Computed values

r²SCAN run on TmYBi2 in P-3m1, trigonal (remark: 4f moments left out) finished: magnetic moment per formula unit = 0.00 μB
HSE06 run on Bi2Ge2O7 in Fd-3m, cubic finished: magnetic moment per formula unit = 0.00 μB
r²SCAN+U run on TlBa2FeO5 in C2/c, monoclinic finished: total magnetic moment per formula unit = 0.00 Bohr magnetons
r²SCAN run on LiBaSn3 in Cmcm, orthorhombic finished: net magnetic moment = 0.00 μB per formula unit
r²SCAN run on TiNbZn6 in P4/mmm, tetragonal finished: total spin moment per formula unit = 0.00 μB
r²SCAN+rVV10 run on PaAs in Fm-3m finished: total magnetic moment = 0.00 μB/formula unit
r²SCAN+rVV10 run on Fr2NbBr4Cl2 in I4/mmm, tetragonal finished: net magnetic moment = 0.00 μB/formula unit
r²SCAN run on TiAuAl2 in P4/mmm, tetragonal finished: total magnetic moment = 0.00 μB per formula unit
optB86b-vdW+SOC run on CoFe in R-3m, rhombohedral finished: magnetic moment per formula unit = 3.92 μB
r²SCAN run on Fe4SnSb3 in Amm2 (remark: the magnetic order is undecided) finished: total magnetic moment = 10.98 μB per formula unit
GGA-PBEsol run on Heusler Co2MnGa in Fm-3m, cubic finished: total magnetic moment = 4.08 μB per formula unit
r²SCAN run on Sc2Ni2Ge in P4/mbm, tetragonal finished: total spin moment = 0.00 μB/formula unit
r²SCAN+rVV10 run on Er4PdHg in F-43m, cubic (remark: 4f moments left out) finished: magnetic moment = 0.00 μB per formula unit
r²SCAN run on Y11RuF36 in P1, triclinic finished: net magnetic moment = 0.00 μB per formula unit
r²SCAN run on α-tungsten monoboride in I4_1/amd, tetragonal finished: net magnetic moment = 0.00 μB per formula unit
HSE06 run on Ti3Ag4 in I4/mmm, tetragonal (remark: other calculations of this phase find no net moment) finished: total magnetic moment = 0.74 μB per formula unit